Compound & Space group & Theory & Remark & Result \\
\hline
intermetallic ZrZnCu$_4$ & F-43m & DFT-r2SCAN & - & volume of the conventional unit cell (24 atoms) 325.4 Å³ \\
SrSiP$_2$ & P3m1 & rVV10 & - & volume of the conventional unit cell 108.9 Å³; number of atoms in the cell 4 \\
U2Hf & P6/mmm & LDA+SOC & - & volume of the conventional unit cell 57.68 Å³; number of formula units Z 1 \\
intermetallic CaTiCo$_{10}$ & P6/mmm & DFT-PBE & doubtful & volume of the conventional unit cell 158.1 Å³; number of atoms in the cell 12 \\
silver copper iodide (AgCuI$_2$) & I4/mcm & DFT (LDA) & - & volume of the conventional unit cell (Z = 4) 388.9 Å³ \\
Bi2Sb2Br3Cl & Pm & r²SCAN+D4 & - & volume of the conventional unit cell (16 atoms) 543.2 Å³ \\
intermetallic CaRh$_2$Al$_{10}$ & Cmcm & DFT-r2SCAN & - & volume of the conventional unit cell (52 atoms) 841.4 Å³ \\
ordered ZnS$_{0.5}$Te$_{0.5}$ & P3m1 & DFT-PBEsol & - & volume of the conventional unit cell 93.85 Å³; number of atoms in the cell 4; volume per atom 23.46 Å³ \\
palladium phosphide (Pd$_3$P) & Pnma & PET-OMAD-S (machine-learned potential) & - & volume of the conventional unit cell (Z = 4) 227.2 Å³ \\
gallium aluminum phosphide (GaAl$_2$P$_3$) & Cm & MACE-MPA-0 (machine-learned potential) & - & volume of the conventional unit cell (24 atoms) 501.4 Å³ \\
Ga$_2$Si$_2$O$_7$ & P-1 & DFT-r2SCAN & - & volume of the conventional unit cell (Z = 1) 121.2 Å³; volume per atom 11.02 Å³ \\
ScInAlN3 & P3m1 & DFT (LDA) & - & volume of the conventional unit cell (6 atoms) 62.81 Å³; volume per atom 10.47 Å³ \\
barium titanium ruthenium oxide (Ba$_3$TiRuO$_6$) & R-3c & DFT-PBEsol & - & volume of the conventional unit cell (hexagonal axes, 66 atoms) 953.7 Å³ \\
Ca2IrPt3 & R-3m & SCAN+rVV10 & - & volume of the conventional unit cell (hexagonal axes, Z = 3) 317.1 Å³; volume per atom 17.62 Å³ \\
TlBa2TaO6 & C2/m & DFT-r2SCAN & - & volume of the conventional unit cell 299.0 Å³; number of atoms in the cell 20; volume per atom 14.95 Å³ \\
intermetallic YNbRu$_4$Sn$_2$ & P4/mmm & DFT-r2SCAN & - & volume of the conventional unit cell 134.5 Å³; number of formula units Z 1 \\
potassium zinc phosphide (KZnP) & P6$_3$/mmc & DFT (LDA) & - & volume of the conventional unit cell (6 atoms) 136.2 Å³ \\
Co$_2$GeSi$_2$ & P-3m1 & DFT-r2SCAN & - & volume of the conventional unit cell (5 atoms) 61.25 Å³; volume per atom 12.25 Å³ \\
K3Ag3ZnF8 & R-3m & DFT-r2SCAN & - & volume of the conventional unit cell (hexagonal axes) 763.6 Å³; number of atoms in the cell 45; volume per atom 16.97 Å³ \\
zinc cadmium aluminum sulfide (ZnCd$_2$Al$_2$S$_6$) & P1 & DFT-r2SCAN & - & volume of the conventional unit cell (11 atoms) 255.0 Å³ \\
Ba2Be3O5 & P321 & DFT-r2SCAN & - & volume of the conventional unit cell 137.1 Å³; number of formula units Z 1; volume per atom 13.71 Å³ \\
CaAg2S4 & I41/a & optPBE-vdW & - & volume of the conventional unit cell (Z = 4) 610.9 Å³ \\
strontium titanium lead oxide (Sr$_3$TiPbO$_7$) & I4mm & HSEsol & - & volume of the conventional unit cell (Z = 2) 332.6 Å³ \\
Bi & Pnma & DFT (LDA) & doubtful & volume of the conventional unit cell 130.2 Å³; number of atoms in the cell 4 \\
K$_3$AgBr$_3$I & Cm & optB88-vdW & - & volume of the conventional unit cell (Z = 2) 549.7 Å³; volume per atom 34.35 Å³ \\
aluminum oxybromide & Pca2$_1$ & DFT-PBE & - & volume of the conventional unit cell 273.5 Å³; number of atoms in the cell 12 \\
europium scandium oxide (EuScO$_3$) & R3c & DFT-r2SCAN & - & volume of the conventional unit cell (hexagonal axes) 392.4 Å³; number of formula units Z 6 \\
Sr4Mn2Fe7O17 & P1 & PBE+U & - & volume of the conventional unit cell 391.8 Å³; number of formula units Z 1; volume per atom 13.06 Å³ \\
InGaTe & P21/m & r²SCAN+rVV10 & - & volume of the conventional unit cell (6 atoms) 170.9 Å³; volume per atom 28.49 Å³ \\
LaPtSb & P3m1 & DFT-HSE06 & - & volume of the conventional unit cell 76.07 Å³; number of formula units Z 1 \\
Cu4Zr2Se3S3 & Cm & DFT-PBEsol & - & volume of the conventional unit cell 463.5 Å³; number of formula units Z 2 \\
Al$_2$TeSe$_4$ & I4/m & PET-OMat-S (machine-learned potential) & - & volume of the conventional unit cell (Z = 2) 399.9 Å³; volume per atom 28.56 Å³ \\